Calculated properties

Formula  Space group  Method  Result
PbCd3Se4  R3m  optB88-vdW  volume of the unit cell (hexagonal axes, 24 atoms) 780.3 Å³
Ag3AuS2  R-3m  PET-OMat-S (machine-learned potential)  volume of the unit cell (hexagonal axes, 18 atoms) 475.3 Å³
rutile-type silicon dioxide  -  BKS (force field)  volume of the unit cell 45.75 Å³; number of atoms in the cell 6
scandium gallium sulfide (ScGaS3)  P61, #169  r2SCAN  volume of the unit cell (30 atoms) 714.9 Å³
Pt2Pd  Fmmm  PBEsol  volume of the unit cell 178.1 Å³; number of formula units Z 4; volume per atom 14.84 Å³
NbTiN2  P-3m1  MACE-MPA-0 (machine-learned potential)  volume of the unit cell 41.58 Å³; number of atoms in the cell 4; volume per atom 10.39 Å³
ScPd  Pm-3m  optB88-vdW  volume of the unit cell (Z = 1) 35.88 Å³; volume per atom 17.94 Å³
Rb4(SO4)Te  Pmc21  HSE06  volume of the unit cell 524.4 Å³; number of formula units Z 2
La3Ga4  Immm  HSE06  volume of the unit cell (Z = 2) 371.4 Å³
molybdenum carbide (Mo3C2)  R-3c, #167  HSE06  volume of the unit cell (hexagonal axes) 343.2 Å³; number of atoms in the cell 30; volume per atom 11.44 Å³
scandium copper phosphide (ScCu2P2)  P-3m1, #164  r2SCAN  volume of the unit cell (5 atoms) 77.00 Å³; volume per atom 15.40 Å³
lutetium bismuth oxide (LuBiO4)  Pbcm, #57  HSE06+D3  volume of the unit cell 294.5 Å³; number of atoms in the cell 24
SrGe3Si  I4mm, #107  BLYP  volume of the unit cell 246.6 Å³; number of atoms in the cell 10
CoNi3Ge2Si2  Pm, #6  PET-OMat-S (machine-learned potential)  volume of the unit cell (8 atoms) 102.3 Å³; volume per atom 12.78 Å³
silver tantalum sulfide (AgTaS2)  P63/mmc, #194  r2SCAN+rVV10  volume of the unit cell (8 atoms) 149.3 Å³; volume per atom 18.66 Å³
cesium zinc manganese fluoride (Cs2ZnMnF6)  Fm-3m, #225  r2SCAN  volume of the unit cell (Z = 4) 621.6 Å³; volume per atom 15.54 Å³
lanthanum hafnium oxide pyrochlore  -  PET-MAD-S 1.6 (machine-learned potential)  volume of the unit cell (88 atoms) 1244 Å³
SrAlGeH  P3m1, #156  PBEsol  volume of the unit cell 75.06 Å³; number of formula units Z 1
hafnium zirconium tantalum oxide (HfZrTa2O9)  Pm, #6  HSE06  volume of the unit cell 363.0 Å³; number of atoms in the cell 26
wurtzite magnesium selenide  -  LDA  volume of the unit cell 101.3 Å³; number of atoms in the cell 4
Tl2ClI  R-3m, #166  r2SCAN  volume of the unit cell (hexagonal axes) 456.3 Å³; number of formula units Z 3
Zn3O2S  Imm2  MACE-MPA-0 (machine-learned potential)  volume of the unit cell (Z = 2) 173.3 Å³; volume per atom 14.44 Å³
cesium rubidium ruthenium fluoride (CsRbRuF6)  P312, #149  r2SCAN  volume of the unit cell (Z = 1) 207.0 Å³
Mg2HfZr3In6 intermetallic  I4mm, #107  TM  volume of the unit cell 515.9 Å³; number of formula units Z 2